Simulation summary

Formula & Space group & System & Theory & Binding energy of a single interstitial S atom [eV] & Excess volume of the cell with one added S atom over the pristine cell [Å3] & Change in total magnetization of the cell upon insertion of one S atom [μB] \\
\hline
Ni5 Si3 & P6$_{3}$/mcm & S in an interstitial position & DFT (r2SCAN) & -1.35 & 14.3 & 0.00 \\